Simulation summary

Within HSE06@PBE, Ge2STe (R3m) (under biaxial strain of +0.75% in the (0001) plane) is found to have a calculated Eg^dir of 0.479 eV.

Within GW (G0W0@HSE06), In2Ga2AlP5 (Imm2) is found to have a calculated Eg^dir of 2.445 eV.

A (010) slab of Rb2Cu2ZrS4 (C2/m) (slab thickness = 7.6 Å) was studied in LDA, where its calculated Eg^dir equals 1.372 eV.

Within HSE06+D3(BJ), Sc2SSe2 (R3m) is found to have a calculated Eg^dir of 2.921 eV and a hole effective mass (harmonic mean over directions) of 0.738 m₀.

Ba2GaO3Br (P4/nmm) (at 9 GPa) was studied in HSE06, where its calculated Eg^dir equals 3.938 eV.

CsGaS2 (C2) was studied in LDA (remark: doubtful), where its calculated Eg^dir equals 2.942 eV.

Within r²SCAN, ZnGeP2 (P-4m2) is found to have a calculated Eg^dir of 0.628 eV. When ZnGeP2 (I-42d) is measured, the smallest direct gap is 2.39 eV (300 K, reflectance spectra).

CuAgGa2Se2Te2 (P1) (with the lattice vectors of CuAgAl2Se2Te2) was studied in HSE06, where its calculated Eg^dir equals 1.242 eV.

SrAg2S2 (I4/mmm) (with the lattice vectors of BaAg2S2) was studied in PBE0, where its calculated Eg^dir equals 1.995 eV.

Within DD-r2SCANH, CdZn2SSe2 (Cm) (uniaxially strained by +2% along [100]) is found to have a calculated Eg^dir of 2.449 eV.

Within HSE06, LaRhTe (F-43m) is found to have a calculated Eg^dir of 1.516 eV.

Within HLE17, Hf2S3Se (Pm) (-2.25% biaxial strain in the (100) plane) is found to have a calculated Eg^dir of 1.012 eV.

Hf2TiSSe5 (P3m1) was studied in r²SCAN, where its calculated Eg^dir equals 0.368 eV.

cadmium silicon phosphide (CdSiP2) (I-42d) (uniaxially strained by -2.4% along [110]) was studied in GGA-PBEsol, where its calculated Eg^dir equals 1.329 eV. When unstrained CdSiP2 (I-42d) is measured, the smallest direct gap is 2.65 eV (298 K).

Ga6P3AsSb2 (P3m1) was studied in HSE06, where its calculated Eg^dir equals 0.371 eV and its hole effective mass (harmonic mean over directions) equals 0.166 m₀.

Within GGA-PBEsol, HfTi3O8 (Cm) (under biaxial strain of +1% in the (001) plane) is found to have a calculated Eg^dir of 2.547 eV.

Li2SrSe2 (P-3m1) was studied in r²SCAN, where its calculated Eg^dir equals 3.846 eV.

Within PBE0, InGaAl2P2SbAs (Cm) is found to have a calculated Eg^dir of 1.261 eV.

ScGa2AlN4 (Pm) (pressurized to 6 GPa) was studied in LDA, where its calculated Eg^dir equals 3.069 eV.

Within DD-r2SCANH, Zn5SSe3Te (R3m) is found to have a calculated Eg^dir of 1.713 eV.

Sr2CaCoS6 (P2_1/c) (magnetic moments reversed on every other (001) plane) was studied in HSEsol, where its calculated Eg^dir equals 0.397 eV and its maximum spin magnetic moment on a single atom equals 1.597 Bohr magnetons.

Li2SnGeS4 (Cm) (under biaxial strain of -0.5% in the (100) plane) was studied in HSE06, where its calculated Eg^dir equals 2.881 eV, its strain-induced change in total energy equals 0.712 meV atom⁻¹ and its average in-plane stress (tensile positive) equals -0.417 GPa.

Within HSE06, the (110) surface of Fr3IrF6 (Fm-3m) (13.6 Å film) (remark: doubtful: the cells may differ in a second way, such as a distortion that only some of them made, so their differences needn't come from the stated change) is found to have a calculated Eg^dir of 2.993 eV.

Within PBEsol+D3(BJ), rock-salt BaO (Fm-3m) is found to have a calculated Eg^dir of 1.765 eV. In experiments on it, the smallest direct gap is 3.98 eV (NaCl type, single crystal, 2 K, direct gap at X point).